{"compound": "ScLa₃O₆", "space_group": "R3̄", "method": "HSE06 hybrid DFT", "highest vibration at Γ, without the longitudinal shift, in HSE06 [cm⁻¹]": 572, "strength of the strongest infrared line in HSE06 [km/mol per formula unit]": 2533, "strength per volume of all the infrared lines in HSE06 [km/mol per Å³]": 58.56, "share of the strongest infrared line in the strength of all, in HSE06 [%]": 26, "frequency of the strongest infrared line in HSE06 [cm⁻¹]": 254}